Calculated properties

AuAlSeS (P-1) by PBEsol+D3 (remark: doubtful: it includes the strain energy of another functional's geometry) -> energy of mixing from AuAlS2 and AuAlSe2 in the C2/c structure 12.25 meV/atom